At the r2SCAN+rVV10 level, TlSr2AcS4 (P2/m, No. 10) shows a theoretical E_gap of 1.1 eV.